DFT results

Formula & Symmetry & Functional & Result \\
\hline
HfPtGa & P$\bar{6}$2m, hexagonal & r2SCAN & average QTAIM charge of Hf 1.83 e; average QTAIM charge of Pt -1.98 e; average QTAIM charge of Ga 0.15 e \\
C$_{16}$H$_{11}$ClN$_{2}$O$_{4}$ & P$\bar{1}$, triclinic & r2SCAN+rVV10 & average QTAIM charge of C 0.19 e; average QTAIM charge of H 0.15 e; average QTAIM charge of O -0.87 e; average QTAIM charge of N -0.49 e; average QTAIM charge of Cl -0.17 e \\
CdZnSn$_{2}$As$_{4}$ & I$\bar{4}$, tetragonal & r2SCAN+rVV10 & average QTAIM charge of Cd 0.54 e; average QTAIM charge of Zn 0.59 e; average QTAIM charge of Sn 0.83 e; average QTAIM charge of As -0.70 e \\
AuI$_{3}$ & P$\bar{1}$, triclinic & r2SCAN+rVV10 & average QTAIM charge of Au 0.14 e; average QTAIM charge of I -0.05 e \\
BaCl$_{2}$·H$_{2}$O & Pnma, orthorhombic & r2SCAN & average QTAIM charge of Ba 1.64 e; average QTAIM charge of O -1.24 e; average QTAIM charge of H 0.61 e; average QTAIM charge of Cl -0.81 e \\
Rh$_{6}$Cu$_{5}$Sb & Cmmm, orthorhombic & r2SCAN & average QTAIM charge of Rh -0.31 e; average QTAIM charge of Cu 0.22 e; average QTAIM charge of Sb 0.75 e \\
ScCoRuIn & F-43m & r2SCAN & average QTAIM charge of Sc 1.53 e; average QTAIM charge of Co -0.45 e; average QTAIM charge of Ru -1.22 e; average QTAIM charge of In 0.14 e \\
ZnPtF$_{6}$ & R$\bar{3}$, rhombohedral & r2SCAN & average QTAIM charge of Zn 1.58 e; average QTAIM charge of Pt 2.07 e; average QTAIM charge of F -0.61 e \\
NaLaNiWO$_{6}$ & P2$_{1}$/m, monoclinic & r2SCAN+U & average QTAIM charge of Na 0.90 e; average QTAIM charge of La 2.18 e; average QTAIM charge of Ni 1.39 e; average QTAIM charge of W 3.15 e; average QTAIM charge of O -1.27 e \\
Rb2CaCdCl6 & Fm-3m & r2SCAN+rVV10 & average QTAIM charge of Rb 0.90 e; average QTAIM charge of Ca 1.58 e; average QTAIM charge of Cd 1.25 e; average QTAIM charge of Cl -0.77 e \\
Ti$_{3}$NiIr$_{2}$ZnAl$_{2}$ & Amm2, orthorhombic & r2SCAN & average QTAIM charge of Ti 1.46 e; average QTAIM charge of Ni -2.35 e; average QTAIM charge of Ir -2.56 e; average QTAIM charge of Zn -0.12 e; average QTAIM charge of Al 1.61 e \\
Zr$_{2}$SbAs & P6$_{3}$/mmc, hexagonal & r2SCAN & average QTAIM charge of Zr 1.55 e; average QTAIM charge of Sb -1.32 e; average QTAIM charge of As -1.78 e \\